| compound | space group | method | result |
|---|---|---|---|
| zinc gallium selenide | #111 | r²SCAN | lowest optical phonon at the zone centre (negative if imaginary) 77.38 cm⁻¹ |
| RbBaTaSe<sub>4</sub> | #11 | r2SCAN+rVV10 | band centre from the valence band top (filled shells, Se 4p) -1.62 eV |